| Formula | Space group | Method | DOS at the Fermi level [per eV per atom] |
|---|---|---|---|
| Ni₆GaSn | P4/mmm, tetragonal | r2SCAN meta-GGA | 0.42 |
| Ti₄Rh₂Zn₃ | C2/m, monoclinic | r2SCAN meta-GGA | 0.56 |
| Ti₅AuGa₂ | I4/mcm, tetragonal | r2SCAN meta-GGA | 0.63 |
| La₄Rh₃Cu | Pmm2, orthorhombic | r2SCAN meta-GGA | 0.62 |
| Ac₄AuS₇ | C2/m, monoclinic | r2SCAN+rVV10 | 0.034 |
| CuAu₃Al₂ | Imma, orthorhombic | r2SCAN meta-GGA | 0.23 |
| SrLaPd2Sb2 | P-3m1 | r2SCAN+rVV10 | 0.26 |
| HfRhPdSn | F-43m, cubic | r2SCAN meta-GGA | 0.53 |